Calculated properties

With DFT-r2SCAN, we obtain for magnesium metasilicate ilmenite (+1.5% [1-100] uniaxial strain, lateral dimensions fixed) a static relative permittivity of 9.6. When unstrained MgSiO3 (phase not stated) is measured, the static permittivity is 6 (ceramic, at 1 MHz).
With r²SCAN+D3(BJ)-ATM, we obtain for SrCu2SiS4 (No. 121) (+3.6% (001) biaxial strain) a static relative permittivity of 11.1.
With DFT-r2SCAN, we obtain for La2NbAsO8 (I-4m2) a static relative permittivity of 11.3.
With DFT-r2SCAN, we obtain for Ba2La(CO3)3F (No. 11) a static relative permittivity of 9.5.
With r²SCAN+U and HSE06, we obtain for VSb(PO4)2 (No. 11) a static relative permittivity of 10.4.
Calculations on cadmium zinc sulfide (CdZn2S3) (No. 9) with DFT-r2SCAN yield a static relative permittivity of 8.9.
With DFT (LDA), we obtain for cesium dibromoiodate(I) (CsIBr2) (No. 194) a static relative permittivity of 5.5.
Calculations on K4Na3LiS2Se2 (No. 42) with DFT-r2SCAN yield a static relative permittivity of 8.5.
Calculations on copper zirconium sulfide (Cu4ZrS4) (No. 121) (+1.6% biaxial (110) strain at constant perpendicular cell length) with DFT-r2SCAN yield a static relative permittivity of 9.7.
With r²SCAN and r²SCAN+rVV10, we obtain for CdAlSbTe (R3m) a static relative permittivity of 11.2.
Calculations on lithium sodium gold oxide (Li2NaAuO) (No. 123) with DFT-PBEsol (remark: doubtful) yield a static relative permittivity of 17.0.
With DFT (LDA), we obtain for beryllium zinc sulfide (BeZn3S4) (No. 215) (ε_[001] = +1.6%, uniaxial) a static relative permittivity of 8.5.